Simulation summary

Compound & Space group & Theory & Bulk modulus [GPa] \\
\hline
AlCuPt$_{2}$ & No. 123 & DFT-r2SCAN & 218 \\
ZnBi$_{2}$Ba$_{3}$O$_{9}$ & No. 164 & DFT-r2SCAN & 120 \\
ZnAgY & No. 194 & DFT-r2SCAN & 70 \\
antiperovskite AlSc$_{3}$C & - & DFT-r2SCAN & 106 \\
CaSrS$_{6}$ & No. 81 & BEEF-vdW & 35 \\
Sr4HgSi & P21/m & DFT-r2SCAN & 26 \\
Cs2MnBr4 & Pnma & r²SCAN+U+rVV10 & 13 \\
Ir$_{2}$Ru$_{3}$V & No. 189 & DFT-r2SCAN & 332 \\
Pd$_{7}$Nb$_{6}$ & No. 166 & PET-OMat-S (machine-learned potential) & 180 \\
Ti2Pd2Au & Cmcm & DFT-PBEsol & 173 \\
C$_{8}$H$_{18}$N$_{2}$S & No. 2 & r²SCAN+rVV10 & 9 \\
CuPd$_{4}$Ni & No. 164 & DFT-r2SCAN & 179 \\